First-principles data

| Crystal | Symmetry | System | Method | Remark | Result |
|---|---|---|---|---|---|
| HfMn2Ni9 intermetallic | P4/mmm | +1.5% uniaxial strain along [100], other dimensions held | DFT-HSE06 | - | DOS within ~0.4 eV of EF 0.238 states/eV per atom; spin polarization ratio near the Fermi energy -20.57 %; maximum spin magnetic moment on a single atom 3.991 μB |
| Co5NiAl2 intermetallic | I4/mmm | - | DFT-r2SCAN | - | DOS within ~0.4 eV of EF 0.636 states/eV per atom; spin polarization ratio near the Fermi energy -56.54 %; largest normal-mode wavenumber at the simulation cell's Brillouin-zone center 376.5 cm-1; maximum spin magnetic moment on a single atom 1.620 μB |
| tin germanide Sn4Ge3 | P1 | - | BEEF-vdW | - | DOS within ~0.4 eV of EF 0.111 states/eV per atom |
| ThCr2Si2-type BaFe2As2 | - | - | DFT-r2SCAN | - | DOS within ~0.4 eV of EF 0.751 states/eV per atom |
| A15 Ti3Ir | Pm-3n | substitutional Ta on the Ti site, 1 in 24 | DFT-PBEsol | - | DOS within ~0.4 eV of EF 1.262 states/eV per atom |
| NbNi5 intermetallic | F-43m | neutral Ni on the Nb site, 24-atom cell | DFT-PBEsol | - | DOS within ~0.4 eV of EF 1.307 states/eV per atom; spin polarization ratio near the Fermi energy -4.56 %; cell spin magnetic moment 0.988 μB; maximum spin magnetic moment on a single atom 0.309 μB |
| La2CoIr3 intermetallic | R-3m | - | r²SCAN+rVV10 | - | DOS within ~0.4 eV of EF 0.877 states/eV per atom |
| VSnS2Se2 | P-3m1 | - | DFT-HSE06 | - | DOS within ~0.4 eV of EF 0.123 states/eV per atom; spin polarization ratio near the Fermi energy 90.31 %; maximum spin magnetic moment on a single atom 1.336 μB |
| gold indium antimonide Au5In8Sb2 | Cm | neutral vacancy on the In sublattice (site 3 of 8), 45-atom cell | DFT-HSE06 | doubtful | DOS within ~0.4 eV of EF 0.290 states/eV per atom |
| strontium calcium palladium antimonide Sr2CaPd3Sb4 | C222 | substitutional Li on the Pd site (8-fold site), 1 in 9 | r²SCAN+rVV10 | - | DOS within ~0.4 eV of EF 0.401 states/eV per atom |
| D022 TaAl3 | - | - | HSEsol+SOC | - | DOS within ~0.4 eV of EF 0.118 states/eV per atom |
| Pt2Zn3Sn2 | P63/mmc | In substituting for Zn (9-fold site), 1 in 18 | DFT-HSE06 | - | DOS within ~0.4 eV of EF 0.225 states/eV per atom |